Computed values

## Ruddlesden-Popper SrLa2Al2O7
r²SCAN results
unit cell volume: 289.2 Å³
number of formula units Z: 2

## TaVO3F4 (space group #9)
r²SCAN results
unit-cell volume: 550.1 Å³
number of formula units Z: 4

## ZnSnO3 (zinc tin oxide) (space group #127)
MACE-MPA-0 (machine-learned potential) results
volume of the unit cell (Z = 2): 121.6 Å³

## Sr2Au3Ge (strontium gold germanide) (space group #166)
optB88-vdW results
unit cell volume (hexagonal axes): 420.0 Å³
number of atoms in the cell: 18

## CO2 (space group #19)
optB86b-vdW results
conventional cell volume (Z = 4): 136.2 Å³

## Al2AsSb (space group #160)
PET-OMat-S (machine-learned potential) results
unit-cell volume (hexagonal axes): 321.6 Å³
number of formula units Z: 3
volume per atom: 26.80 Å³

## Pt2B (platinum boride) (space group #194)
r²SCAN results
cell volume (Z = 2): 76.74 Å³

## TaGa2Ag (space group Fmmm)
GGA-PBE results
unit cell volume: 273.0 Å³
number of formula units Z: 4

## ordered Cs0.5K0.5O4Br0.5Cl0.5 (space group #160)
HSE results
cell volume V (hexagonal axes): 674.8 Å³
number of atoms in the cell: 36
volume per atom: 18.74 Å³

## VCrMnGe (space group F-43m)
GGA-PBEsol results
remark: doubtful
unit-cell volume (Z = 4): 191.0 Å³
volume per atom: 11.94 Å³

## ZrBr3Cl (space group #1)
PBE+D3(BJ) results
unit cell volume: 311.1 Å³
number of formula units Z: 2

## ordered Mg0.4Zn0.6O (space group #139)
rigid-ion Morse (force field) results
volume of the unit cell: 184.8 Å³
number of atoms in the cell: 20

## CaReB4 (space group Cmmm)
r²SCAN results
volume of the conventional unit cell: 247.7 Å³
number of atoms in the cell: 24

## Gd2CO5 (space group #63)
PBE+U results
volume of the conventional unit cell (Z = 4): 416.6 Å³

## Al5Sb3As2 (space group I-4m2)
PET-MAD-S 1.6 (machine-learned potential) results
cell volume (20 atoms): 535.3 Å³
volume per atom: 26.76 Å³

## Ta2HfAsP2 (space group #38)
r²SCAN+SOC results
unit-cell volume (12 atoms): 204.9 Å³

## B2 SnTe
GGA-PBEsol results
unit-cell volume: 55.27 Å³
number of atoms in the cell: 2

## SrYGaO4 (space group I4mm)
MACE-MPA-0 (machine-learned potential) results
volume of the conventional unit cell (14 atoms): 181.0 Å³

## (H3O)CdCl2F (space group #164)
r²SCAN+rVV10 results
volume of the conventional unit cell (Z = 2): 222.9 Å³

## Cs2KTiF6 (space group Fm-3m)
PET-OMat-S (machine-learned potential) results
conventional cell volume (40 atoms): 791.6 Å³

## Mn2CoPd intermetallic (space group #123)
GGA-PBE results
unit cell volume: 54.07 Å³
number of formula units Z: 1

## Hf2CSb (space group #166)
GGA-PBEsol results
cell volume (hexagonal axes): 206.0 Å³
number of formula units Z: 3

## YNi9Si4 (yttrium nickel silicide) (space group #140)
r²SCAN results
volume of the unit cell (56 atoms): 672.0 Å³

## ordered TiMnNiGa0.5Al0.5 (space group #115)
PET-OMat-S (machine-learned potential) results
unit-cell volume (8 atoms): 100.8 Å³